According to r2SCAN+U, trigonal BaMnSnF6 in No. 143 has a ∂Eg/∂p of -30.5 meV/GPa, a calculated hydrostatic deformation potential of the gap (dE_g/dlnV) of 1.49 eV, a calculated volume deformation potential of the minimum direct band gap of 1.51 eV, a volume scaling exponent of the magnetic moment of 0.00 and a bulk modulus of 49.1 GPa. At the r2SCAN level, tetragonal SrCaRh2N2 in No. 115 shows a modulus of the nitrogen nuclear quadrupole coupling e²Qq/h of 2.32 MHz and a N NQR frequency ν_NQR (highest line) of 1.80 MHz. According to r2SCAN, rhombohedral CaSc3Ni8 in No. 160 has an abs. cross section per particle volume (small sphere in water, 400–700 nm) of 17 μm²/μm³ and an abs. cross section per particle volume (small sphere in water, 700–1350 nm) of 3.9 μm²/μm³. According to r2SCAN, monoclinic BeZnGe2As4 in No. 5 has an enthalpy of formation of -0.23 eV/atom. According to HSE06, rhombohedral HfZrCrMo3 in No. 160 (remark: doubtful: the average over energy may be far from the value at the Fermi level itself, and can even change the other way) has a D(E) averaged from about 0.2 eV below to about 0.2 eV above EF of 0.399 states/eV per atom. According to r2SCAN, orthorhombic Sr3YScAs4 in No. 62 has a crystallographic density Dx of 4.35 g cm⁻³, an energy relative to competing phases of 54 meV/atom and a cohesive energy Ec of 4.25 eV/atom. According to r2SCAN+rVV10, R-3m RbLaO2(0001) on P-3m1 CaMg2As2(0001) has a work of interfacial separation of 0.18 J/m2, a d_min (film–substrate) of 3.61 angstrom and an interface dipole potential of -0.73 eV. At the r2SCAN level, rhombohedral Y3BiO6 in No. 148 (remark: without LO-TO splitting) shows a maximum zone-center phonon frequency (no LO-TO splitting) of 576 1/cm. According to r2SCAN with HSE06 band edges, the N_S defect in cubic ordered Cd0.25Zn0.75S in No. 215 (under the most favorable growth conditions for the defect) (remark: further charges may be stable) has a formation energy for EF in the middle of the band gap of 2.22 eV. At the r2SCAN level, orthorhombic Ti3CuGa2 in No. 65 shows an average Bader charge of Ti of 1.05 e, an average Bader charge of Cu of -1.05 e and an average Bader charge of Ga of -1.05 e. At the PET-OMAD-S (machine-learned potential) level, C15 NbCr2 (remark: without LO-TO splitting) shows a maximum zone-center phonon frequency (no LO-TO splitting) of 356 1/cm. According to r2SCAN, rhombohedral Mn4HgSTe4 in No. 160 (in the Mg4HgSTe4 lattice) has a maximum spin magnetic moment on a single atom of 4.654 Bohr magnetons.